- SnF4 (Ccce): HSE computed band gap 5.52 eV
- In4GeSb2Te (I-42m): r²SCAN lowest optical phonon at the zone centre (negative if imaginary) 40.81 cm⁻¹
- double perovskite calcium magnesium tungstate, Nb_{W}: r2SCAN with HSE06 band edges zero phonon line (electron capture at charge 0) 3.73 eV, relaxation energy (electron capture at charge 0) 1.01 eV, mean phonon energy (electron capture at charge 0) 55 meV, lower bound on the Huang Rhys factor (electron capture at charge 0) 18.4, classical barrier to nonradiative capture (electron capture at charge 0) 1.83 eV, emission peak if radiative (electron capture at charge 0) 2.72 eV
- GdPdAl (Pnma): r²SCAN states at the Fermi level 0.46 per eV per atom